Simulation summary

Crystal  Symmetry  Method  Frequency ω of the strongest infrared-active mode [1/cm]  Intensity of the strongest IR band [km/mol]  Infrared intensity sum [km/mol]  Highest polar longitudinal optical phonon frequency [1/cm]
Ag$_3$InAl$_2$Se$_6$  I$\bar{4}$  r²SCAN+rVV10 and r²SCAN  354  725  2615  381
Ca(SCN)2·4H2O  P3221  r²SCAN+rVV10 and r²SCAN  3574  1924  13470  3633
Ag6Mo2O7ClF3  P3m1  r2SCAN meta-GGA  788  4837  9266  854
NaSnN  P6$_3$mc  r²SCAN+rVV10 and r²SCAN  415  1762  2120  540
KC$_3$O$_3$  Fddd  r2SCAN meta-GGA  1495  2803  5368  1636
NaMgAs  P4/nmm  r2SCAN meta-GGA  235  417  742  320
Bi2OSe2  Cmc21  r²SCAN+rVV10 and r²SCAN  289  1263  5077  483
NaAs  P2$_1$2$_1$2$_1$  r2SCAN meta-GGA  165  55.9  237  230
BaIr$_4$S$_8$  C2/m  r2SCAN meta-GGA  245  289  1582  452
TaS4  C2/c  r²SCAN+rVV10 and r²SCAN  288  53.5  218  525
KNdW2O8  C2/m  r2SCAN meta-GGA  585  2326  10292  954
IrAsS  Pca2$_1$  r2SCAN meta-GGA  288  122  549  397
K$_2$Fe$_2$O(AsO$_4$)$_2$  Pnma  r²SCAN+U and HSE06  722  1576  9751  947
BaCaPtO$_3$  C2/m  r2SCAN meta-GGA  473  1387  4235  730
BaPt(PO$_4$)$_2$  C2/m  r2SCAN meta-GGA  894  3451  10039  1178
Mg$_2$VO$_3$  Immm  r²SCAN+U and HSE06  446  986  3459  702